Within GGA-PBEsol, CoInSn (space group No. 127) is found to have a conventional cell volume (12 atoms) of 214.6 Å³.
Within r2SCAN meta-GGA, Zr3Pd4P4 (space group No. 6) is found to have a conventional cell volume of 185.8 Å³ and a number of formula units Z of 1.
Within N12, CdZn3S3Te (space group No. 160) is found to have a conventional cell volume (hexagonal axes) of 542.9 Å³, a number of formula units Z of 3 and a volume per atom of 22.62 Å³.
Within r2SCAN+rVV10, Ni5BiTe2 (space group No. 139) is found to have a conventional cell volume of 279.8 Å³ and a number of formula units Z of 2.
Within BEEF-vdW, cesium tetrachloromercurate (space group No. 62) is found to have a conventional cell volume of 1117 Å³ and a number of atoms in the cell of 28.
tetraindium tritelluride (space group No. 58) was studied in PET-OMat-S+D3(BJ) (machine-learned potential), where its conventional cell volume (Z = 4) equals 882.1 Å³.
GaAlNP (space group No. 187) was studied in PET-OMAD-S (machine-learned potential), where its conventional cell volume equals 61.38 Å³ and its number of atoms in the cell equals 4.
Within r2SCAN meta-GGA, TiReB (space group No. 189) is found to have a conventional cell volume of 107.8 Å³, a number of atoms in the cell of 9 and a volume per atom of 11.98 Å³.
Cd4STe3 (space group No. 121) was studied in PET-MAD-S 1.6 (machine-learned potential), where its conventional cell volume (16 atoms) equals 520.4 Å³.
TiVW2 (space group No. 216) was studied in r2SCAN meta-GGA, where its conventional cell volume (16 atoms) equals 244.5 Å³.
Within GGA-PBEsol, dipotassium ditelluride (space group No. 55) is found to have a conventional cell volume of 272.6 Å³, a number of atoms in the cell of 8 and a volume per atom of 34.08 Å³.
calcium hafnate (space group No. 148) was studied in GGA-PBEsol, where its conventional cell volume (hexagonal axes, Z = 6) equals 399.6 Å³.
Within r2SCAN meta-GGA, Na3CaCe2S6 (space group C2/m) is found to have a conventional cell volume of 571.9 Å³ and a number of formula units Z of 2.
SrPbTi2O6 (space group No. 121) was studied in GGA-PBEsol, where its conventional cell volume equals 238.7 Å³ and its number of formula units Z equals 2.
1T-TiSe2 (space group P-3m1) was studied in rev-vdW-DF2, where its conventional cell volume (Z = 1) equals 64.19 Å³.
Au3CuIn4 (space group No. 10) was studied in PET-MAD-S 1.6 (machine-learned potential) (remark: doubtful: it relaxed to a cell whose proportions differ from the given one's by over 8%), where its conventional cell volume (Z = 1) equals 169.7 Å³.
MgZrN2 (space group No. 156) was studied in r2SCAN meta-GGA, where its conventional cell volume equals 50.76 Å³ and its number of formula units Z equals 1.
Within r2SCAN meta-GGA, Nd5NSe4 (space group No. 12) is found to have a conventional cell volume of 989.2 Å³ and a number of formula units Z of 4.
LaPtAl (space group No. 14) was studied in r2SCAN meta-GGA, where its conventional cell volume equals 273.1 Å³ and its number of formula units Z equals 4.
SrZnI4 (space group No. 23) was studied in r2SCAN+rVV10, where its conventional cell volume (12 atoms) equals 465.6 Å³.
Within r2SCAN meta-GGA, Ca24Ru5VO36 (space group No. 147) is found to have a conventional cell volume (Z = 1) of 834.9 Å³.
NiRuSe4 (space group No. 14) was studied in r2SCAN meta-GGA, where its conventional cell volume (12 atoms) equals 216.5 Å³.
Cs2TlScCl6 (space group No. 123) was studied in rev-vdW-DF2, where its conventional cell volume (Z = 1) equals 331.8 Å³.
Bi2ZnZrO6 (space group R3) was studied in r2SCAN+rVV10, where its conventional cell volume (hexagonal axes) equals 406.2 Å³ and its number of atoms in the cell equals 30.
Within r2SCAN+rVV10, indium dibromide (space group No. 52) is found to have a conventional cell volume (Z = 8) of 829.0 Å³.
hafnium diselenide (space group No. 166) was studied in vdW-DF-cx, where its conventional cell volume (hexagonal axes, 9 atoms) equals 225.3 Å³.
Within r2SCAN meta-GGA, Mn2Ge (space group No. 129) is found to have a conventional cell volume of 88.38 Å³ and a number of atoms in the cell of 6.
TiSn2S4Se2 (space group No. 164) was studied in PET-MAD-S 1.6+D3(BJ) (machine-learned potential), where its conventional cell volume (Z = 1) equals 205.2 Å³.
Within r2SCAN meta-GGA, RbAu3 (space group No. 189) is found to have a conventional cell volume of 121.5 Å³ and a number of atoms in the cell of 4.
Ta2SiC (space group No. 71) was studied in HISS, where its conventional cell volume equals 115.5 Å³ and its number of atoms in the cell equals 8.
Within optB88-vdW, hexagonal tungsten disilicide (space group No. 180) is found to have a conventional cell volume (9 atoms) of 123.8 Å³ and a volume per atom of 13.76 Å³.
linnaeite (tricobalt tetrasulfide) was studied in r2SCAN meta-GGA, where its conventional cell volume equals 842.8 Å³ and its number of formula units Z equals 8.